Compound	Space group	Case	Theory	Remark	Energy difference E − E(FM start) [meV per Fe atom]
BrCs2F6Fe	I4/mmm	spins alternating (101) planes	PBEsol+SOC	doubtful: it includes the strain energy of another functional's geometry	-150.2